First-principles data

Task: estimate the r2SCAN result for PdNi₃Ti₂ZrAs₄ [No. 6].
Answer: plasma energy 0.98 eV, root-mean-square Fermi velocity 1.90 ×10⁵ m/s, ρλ 107 ×10⁻¹⁶ Ω m², smallest principal plasma frequency 0.78 eV, maximum plasma energy ħω_p 1.08 eV and electrical resistivity times electron mean free path (ρ·λ) for transport along the best axis 89.7 ×10⁻¹⁶ Ω m²

Q: What does r2SCAN with HSE06 band edges give for the Se self-interstitial (Seᵢ) in Cd₂OSe [No. 122] (under the most favorable growth conditions for the defect) (remark: further charges may be stable)?
A: The formation energy in the +1 charge state with the Fermi level at the valence band maximum is 1.30 eV and the formation energy in the 0 charge state with the Fermi level at the valence band maximum is 1.95 eV.

Task: estimate the r2SCAN result for Hg₂Pb₃SeTe₄ [No. 166].
Answer: cell volume per atom 31.1 Å3/atom

Q: What does SevenNet-l3i5 (machine-learned potential) give for Ni₃Pd₃Co₄ [No. 156]?
A: The E_f is 0.07 eV atom⁻¹.

Task: estimate the r2SCAN+rVV10 result for Y₈AsTe₃S₃ [No. 166] (remark: metallic, and in good metals electrons carry most of the heat).
Answer: Pugh's ratio B/G 1.70, vl 4.92 km/s, shear wave velocity 2.83 km/s, average speed of sound 3.14 km/s, θ_Debye 315 K and κL,min 0.67 W m-1 K-1

Q: What does an optimally tuned hybrid give for Be₂LiBO₄ [No. 121]?
A: The theoretical energy band gap is 10.48 eV.

Q: What does Boltzmann equation in r2SCAN+rVV10, with Si's mass set to 107.2 give for SiTe [Cmc21] (temperature: 300, mass of: Si, mass: 107.2)?
A: The average lattice thermal conductivity at 300 K (BTE, r2SCAN) with the atomic mass of one element changed is 8.45 W m-1 K-1, the r2SCAN Boltzmann-transport lattice thermal conductivity κl along the best-conducting direction at 300 K after mass substitution on one element is 12.32 W m-1 K-1, the lowest directional κL at 300 K (r2SCAN, phonon BTE, mass of one element altered) is 1.32 W m-1 K-1, the lattice thermal conductivity anisotropy κ_max/κ_min at 300 K with one element's mass changed (BTE, r2SCAN) is 9.33, the isotopically pure average lattice thermal conductivity at 300 K (r2SCAN, BTE, one element's mass changed) is 8.68 W m-1 K-1 and the average phonon linewidth-to-frequency ratio at 300 K from the r2SCAN Boltzmann transport equation with the mass of one element modified is 0.78 %.

Task: estimate the HSE06 result for the Hf self-interstitial (Hfᵢ) in ordered Hf₀.₇₅Zr₀.₂₅O₂ [No. 1] (remark: further charges may be stable).
Answer: (4+/3+) level relative to the valence band maximum 4.10 eV, (4+/3+) level's depth below the conduction band minimum 1.68 eV, (3+/0) level relative to the valence band maximum 4.33 eV and (3+/0) level's depth below the conduction band minimum 1.45 eV